{"compound": "BaFe2Al9", "space_group": "P6/mmm", "system": "(0001) surface, ending in 6 Al over BaFe2Al3", "method": "r2SCAN meta-GGA", "work function φ [eV]": 4.42}
{"compound": "orthorhombic Rh6VTi5 (0 0 1) surface", "space_group": "Immm", "system": "6.0 Å film", "method": "r2SCAN meta-GGA", "work function φ [eV]": 4.39}
{"compound": "tetragonal GaZrGe (0 0 1) surface", "space_group": "I41/amd", "method": "r2SCAN meta-GGA", "work function φ [eV]": 4.02}
{"compound": "tetragonal AlTc (1 0 1) surface", "space_group": "P4/mmm", "method": "r2SCAN meta-GGA", "work function φ [eV]": 4.41}
{"compound": "tetragonal Pd4S (1 0 1) surface", "space_group": "P-421c", "system": "terminated by a half layer of Pd, with Pd and 2 Pd beneath", "method": "r2SCAN meta-GGA", "work function φ [eV]": 4.72}
{"compound": "orthorhombic GaTi3C (0 1 0) surface", "space_group": "Cmcm", "system": "terminated by 2 Ga, with 2 Ti beneath", "method": "r2SCAN meta-GGA", "work function φ [eV]": 4.47}
{"compound": "tetragonal Al4Fe5 (1 1 0) surface", "space_group": "I4/mmm", "method": "r2SCAN meta-GGA", "work function φ [eV]": 4.64}